[r²SCAN] K2PtH4 [P42/mnm]: mean Bader charge (K) = 0.82 e, mean Bader charge (Pt) = -0.25 e, mean Bader charge (H) = -0.35 e
[r²SCAN] tetragonal MnFeZn6 intermetallic [P4/mmm, no. 123]: mean Bader charge (Mn) = 0.44 e, mean Bader charge (Fe) = 0.12 e, mean Bader charge (Zn) = -0.09 e
[r²SCAN] K4Mo5O15(SeO3)2·2H2O [C2]: mean Bader charge (K) = 0.90 e, mean Bader charge (Mo) = 2.78 e, mean Bader charge (H) = 0.62 e, mean Bader charge (Se) = 2.10 e, mean Bader charge (O) = -1.05 e
[r²SCAN] orthorhombic barium palladium arsenide (BaPdAs2) [Cmcm, no. 63]: mean Bader charge (Ba) = 1.32 e, mean Bader charge (Pd) = -0.33 e, mean Bader charge (As) = -0.49 e